DFT results

Formula  Symmetry  System  Functional  Minimum direct G0W0 band gap (HSE06 starting point) [eV]  Smallest vertical gap relative to the band gap E<sub>g</sub>, both from HSE06-based G₀W₀ [eV]
Rb2Pt3TiI6Cl6  P-1  start: HSE06  G₀W₀@HSE06  2.54  0.06